optB86b-vdW gives Bi6MoO12 (space group R-3) a theoretical widest band gap in the vicinity of the Fermi level of 1.920 eV and a theoretical E_LUMO − E_HOMO of 1.920 eV.
DFT-HSE06 predicts that a thallium substitutional on indium in LaInPo2 (space group Amm2) (1 in 6) has a theoretical widest band gap in the vicinity of the Fermi level of 0.396 eV and a theoretical E_LUMO − E_HOMO of 0.396 eV.